[r²SCAN+U] Ba3CrNb2O9 (P-3m1): cell volume = 199.8 Å³, number of formula units Z = 1, volume per atom = 13.32 Å³
[PBE+D3(BJ)] In₄Se₃S (P6̄m2, #187): cell volume = 454.9 Å³, number of formula units Z = 2, volume per atom = 28.43 Å³
[PBE] Ba₂SnVO₆ (P4/mmm, #123): cell volume = 135.4 Å³, number of formula units Z = 1
[r²SCAN+rVV10] WRu4Al3 (I4/mmm): cell volume = 217.2 Å³, number of atoms in the cell = 16
[r2SCAN] half-Heusler ScAuSn (F-43m): cell volume (12 atoms) = 269.9 Å³
[r2SCAN] Sc4AlN2Cl (P63/mmc): cell volume = 249.1 Å³, number of formula units Z = 2, volume per atom = 15.57 Å³
[r2SCAN] V (Im-3m): cell volume = 26.55 Å³, number of atoms in the cell = 2
[r2SCAN] Cs7Rb2AuO (Cmcm): cell volume = 3466 Å³, number of formula units Z = 4, volume per atom = 78.77 Å³
[r²SCANh] CaY₂O₄ (Fd3̄m, #227): cell volume = 881.4 Å³, number of formula units Z = 8
[ωB97X] Hg₃BeSeTe₃ (Pmm2, #25): cell volume = 243.5 Å³, number of atoms in the cell = 8
[PBEsol] Sr₂CaMoO₆ (Fm3̄m, #225): cell volume (Z = 4) = 553.1 Å³
[HSE06] HgZn₃S₄ (Pmn2₁, #31): cell volume = 340.8 Å³, number of atoms in the cell = 16
[r2SCAN] Hf₃C₂ (Fddd, #70): cell volume = 1194 Å³, number of atoms in the cell = 80, volume per atom = 14.92 Å³
[r²SCAN+rVV10] Ag₂CdSiTe₃S (Cm, #8): cell volume (Z = 2) = 453.9 Å³
[EAM (force field)] CuAl₃ (I4/mmm, #139): cell volume (8 atoms) = 124.7 Å³, volume per atom = 15.59 Å³
[HSE06] Sc₂TiO₅ (P2₁/m, #11): cell volume = 398.1 Å³, number of atoms in the cell = 32